DFT results

Calculations on K5CuSbAs (No. 160) with GGA-PBEsol yield a computed band gap of 0.75 eV.

With r²SCAN, we obtain for Ta3W2Au2 (No. 139) a net magnetic moment of 0.00 μB/atom.

Calculations on magnesium phosphide (Mg3P2) (No. 137) with r²SCAN yield a mean phonon frequency (Mg) of 238 cm-1 and a mean phonon frequency (P) of 254 cm-1.

With r2SCAN+rVV10, we obtain for Na2Hf2SnSe6 (No. 12) an electrons per atom (filled shells, Hf 5d) of 2.6, an electrons per atom (filled shells, Sn 5s) of 1.9, a band centre from the valence band top (filled shells, Sn 5s) of -5.27 eV, an electrons per atom (filled shells, Sn 5p) of 1.7, an electrons per atom (filled shells, Se 4p) of 4.7 and a band centre from the valence band top (filled shells, Se 4p) of -2.85 eV.

With PET-OMat-S (machine-learned potential), we obtain for Ti2MoNi (No. 123) an elastic constant C44 of 24.73 GPa, a Poisson's ratio (Hill average) of 0.383, a longitudinal speed of sound in a polycrystal of 5.461 km/s, a transverse speed of sound in a polycrystal of 2.378 km/s and an elastic Debye temperature of 326.1 K.

Calculations on a vacancy on the P sublattice in MgSnAsP (No. 24) with r2SCAN+rVV10 with HSE06 band edges yield an emission width at 300 K (hole capture at charge -1) of 0.27 eV.

With r²SCAN, we obtain for SrNi2Ga2 (Fddd) an absorption of a small sphere in water (400 to 700 nm) of 28 μm²/μm³ and an absorption of a small sphere in water (700 to 1350 nm) of 6.2 μm²/μm³.

With r²SCAN, we obtain for KLi3Pa2S6 (No. 12) a formation energy of -1.68 eV/atom.

Calculations on CaCuSbTe3 (No. 11) with r2SCAN+rVV10 yield a volume of 28.9 Å³/atom.

Calculations on a two-dimensional (2D) nanosheet of vanadium disulfide (VS2) (No. 64) (1-layer-thick film) with r2SCAN+D3(BJ) yield a surface ionization energy of 6.25 eV.

With r²SCAN, we obtain for Ti2IrAl3 (No. 194) a unscreened plasma energy of free electrons of 2.56 eV, a least unscreened plasma energy over polarisations of 2.25 eV, a lowest plasmon of 18.69 eV, a plasmonic quality −ε1/ε2 at 633 nm of 0.06, a sunlight absorbed by an opaque piece of 44 % and a daylight through a 10 nm film of 23 %.

With r²SCAN, we obtain for Hf3Rh4Ge2Si2 (No. 71) a bulk modulus of 197 GPa.

Calculations on electrons in x-Ca2SiO4 (P21/c) with HSE06 + spin-orbit coupling yield a Seebeck coefficient at 900 K (doping 1e+18 per cm³) of -549 μV/K, a Seebeck coefficient at 900 K (doping 1e+19 per cm³) of -353 μV/K and a Seebeck coefficient at 900 K (doping 1e+20 per cm³) of -169 μV/K.

Calculations on TiAu3 (No. 221) with mBEEF yield a density of states within about 0.2 eV of the Fermi level of 0.776 states/eV per atom, a mean Fermi velocity of 3.917 10⁵ m/s, a spin polarisation near the Fermi level of 39.36 % and a largest spin moment on one atom of 1.380 μB.

Calculations on Na2TlPO4 (No. 121) with LDA yield a computed band gap of 3.33 eV.

With r2SCAN+U, we obtain for MgTi4V7O16(11-23) (No. 166) a surface energy of 1.73 J/m2.

Calculations on CsDyCdTe3(021) (No. 63) (terminated by a half-occupied layer of Dy over Te, from the bulk band edges) with HSE (remark: 4f levels left out) yield a surface electron affinity of 2.05 eV.

Calculations on TaNi6Sn (P4/mmm) with r²SCAN yield a lowest optical phonon at the zone centre (negative if imaginary) of 116.6 cm⁻¹.

With r2SCAN+U, we obtain for Cu2NiTeO6 (No. 24) a mean electron effective mass of 6.10 m_e.

With r²SCAN, we obtain for HfFe6Zn6 (Immm) a volume of 13.5 Å³/atom.

With r²SCAN, we obtain for Y3AgGa (No. 63) an electrons outside the atoms per formula unit of 0.24.

Calculations on Zn2FeRh3O8 (R-3m) with r2SCAN+U yield a mean Bader charge (Zn) of 1.34 e, a mean Bader charge (Fe) of 1.91 e, a mean Bader charge (Rh) of 1.36 e and a mean Bader charge (O) of -1.08 e.

Calculations on Ba2CuTe2F2 (P-4m2) with r2SCAN+rVV10 yield a width of hyperbolic range of 0.61 eV and a mean interband ε2 from 800 to 2500 nm of 0.59.

With r2SCAN+U, we obtain for ZnNi2GeO5 (No. 194) a largest atomic moment of 1.70 μB, a magnetisation of 0.00 T and a lead of parallel spins over the best other order of -3 meV per magnetic atom.

Calculations on ZrTiAs2 (No. 186) with SevenNet-l3i5 (machine-learned potential) yield a formation energy of -1.03 eV/atom.

With r²SCAN, we obtain for Mg3CrN3 (P63/mmc) a hole mass (in the ab plane) of 7.4 m_e and a hole mass (along c) of 9.2 m_e.

With r²SCAN, we obtain for ThZrN2 (No. 166) a shear modulus of 126 GPa and a Young's modulus of 317 GPa.

Calculations on YCoP (No. 194) with r²SCAN yield a magnetisation of 0.12 T and a spin polarisation at Fermi level of -24 %.

Calculations on SmBi2O4Br (P4/mmm) (at 600 K) with r²SCAN yield a lattice thermal conductivity (a) of 4.3 W/(m K), a lattice thermal conductivity (b) of 4.3 W/(m K) and a lattice thermal conductivity (c) of 0.80 W/(m K).

Calculations on YIr2(100) on SnSb2Te4(0001) with r2SCAN+rVV10 (remark: this method failed a lab check: work of separation) yield a work of separation of 2.07 J/m².

With HISS, we obtain for RbKMoCl4Br2 (No. 5) (under uniaxial strain of +2.4% in the [001] direction) a net magnetic moment of 0.22 μB/atom.

Calculations on Ba3O2Te (No. 164) with GGA-PBEsol (remark: doubtful) yield a mean electronic relative permittivity of 6.497 and a long-wavelength refractive index (mean over directions) of 2.549.